Simulation summary

Calculations on W2TeSe3 (P3m1) with r²SCAN and r²SCAN+rVV10 yield a total (electronic + ionic) dielectric constant of 12.9.

Calculations on triclinic Zn6S2TeSe3 (No. 1) (+1.5% strain along [001], no Poisson relaxation) with DFT-PBEsol (remark: doubtful) yield a total (electronic + ionic) dielectric constant of 10.5.

Calculations on Na3Cu(NO3)(P2O7)·3H2O (P21/m) with r²SCAN and HSE06 yield a total (electronic + ionic) dielectric constant of 5.7.

Calculations on FrKBr2 (R-3m) (on the lattice of FrKCl2) with DFT (r2SCAN) yield a total (electronic + ionic) dielectric constant of 4.5.

Calculations on trigonal BiSnSbO6 (No. 163) with DFT (r2SCAN) yield a total (electronic + ionic) dielectric constant of 23.8.

With DFT-PBEsol, we obtain for monoclinic magnesium indate (MgIn2O4) (No. 11) a total (electronic + ionic) dielectric constant of 10.5.

Calculations on KCd(CO3)F (P-6c2) with DFT (r2SCAN) yield a total (electronic + ionic) dielectric constant of 7.6.

With r²SCAN+U and HSE06, we obtain for monoclinic YBi3Cr4O12 (No. 6) a total (electronic + ionic) dielectric constant of 45.1.

With r²SCAN and r²SCAN+rVV10, we obtain for tetragonal ordered CdTe0.2S0.8 (No. 119) a total (electronic + ionic) dielectric constant of 9.6.

With r²SCAN and HSE06, we obtain for pyrochlore Cd2Ru2O7 a total (electronic + ionic) dielectric constant of 38.0.

With DFT (r2SCAN), we obtain for Li2B2Se5 (C2/c) a total (electronic + ionic) dielectric constant of 9.4.

Calculations on rhombohedral lithium nitrate (LiNO3) (No. 167) with DFT (r2SCAN) yield a total (electronic + ionic) dielectric constant of 6.8.

Calculations on orthorhombic Zn6SSe2Te3 (No. 25) with DFT-PBEsol (remark: doubtful) yield a total (electronic + ionic) dielectric constant of 11.2.

When CrNbO4 (P42/mnm) is measured, the static permittivity is 22 (ceramic, at 4 GHz). With PBEsol+U, we obtain for CrNbO4 (P2/c) a total (electronic + ionic) dielectric constant of 25.4.

With DFT (r2SCAN), we obtain for cubic strontium nitride fluoride (Sr2NF) (No. 227) a total (electronic + ionic) dielectric constant of 21.0.

Measurements on SnO2 (P42/mnm) find a static permittivity of 12.5. With DFT-PBEsol, we obtain for orthorhombic tin(IV) oxide (SnO2) (No. 72) a total (electronic + ionic) dielectric constant of 9.9.